compound; space group; system; functional; remark; result
CaMgIn4S8; R3m; electrons; HSE06 with spin–orbit coupling; -; "maximum PF/τ at 300 K 1.6 ×10¹⁰ W/(m K² s); maximum PF/τ at 600 K 4.3 ×10¹⁰ W/(m K² s); maximum PF/τ at 900 K 7.6 ×10¹⁰ W/(m K² s)"
monoclinic DyMoO4Cl; No. 12; Mn incorporated on the Mo sublattice; r²SCAN with HSE06 band edges; "further charges may be stable; 4f levels left out"; "transition level ε(+1/0) measured from the VBM 0.76 eV; donor ionization energy (+1/0) 3.04 eV; acceptor ionization energy (0/−1) 1.61 eV; transition level ε(0/−1) measured down from the CBM 2.19 eV; transition level ε(−1/−2) measured from the VBM 3.41 eV; transition level ε(−1/−2) measured down from the CBM 0.39 eV"
orthorhombic Sc3NbN4; No. 65; -; r²SCAN; -; "L* (CIELAB colour) 55; CIELAB a* 36; b* (CIELAB color) 11; metric chroma C*ab 37"
orthorhombic Co3Rh3Pt2; No. 25; -; PBEsol+DMFT; -; "long-time d-shell moment in the paramagnet (maximum over sites) 1.260 Bohr magnetons; largest instantaneous d-shell moment m_inst 1.810 Bohr magnetons; quasi-particle mass in units of the bare band mass 2.341"
hexagonal La3RuGa3Ge2; No. 189; -; r²SCAN; -; cell volume per atom 22.4 A^3/atom
monoclinic La3Pt2Cu4; No. 12; -; r²SCAN; -; "N(EF) including spin-orbit coupling 0.68 per eV per atom; binding energy per atom relative to free atoms (SOC included) 4.76 eV/atom"
film of W3Mo on a-HfO2; -; -; r²SCAN with HSE06 band edges; "a learned potential made the glass; doubtful"; Schottky barrier Φp 4.046 eV
MgZnSe2; Pmn21; Pr on Zn's site; HSE; 4f levels left out; "transition level ε(+1/0) measured from the VBM 2.94 eV; donor ionization energy (+1/0) 0.04 eV"